LiCuCdSiSe2S2 in C2; HSE06; calculated least direct gap 2.76 eV; calculated band gap with spin-orbit coupling 2.74 eV
CdK₂Rb₂Sb₂ in R3̄m; HSE06; calculated least direct gap 1.38 eV; calculated band gap with spin-orbit coupling 1.20 eV; calculated least direct gap with spin-orbit coupling 1.20 eV